compound, space group, functional, formation enthalpy [eV per atom]
Fe₂CrSi, Fm3̄m, r2SCAN meta-GGA, -0.08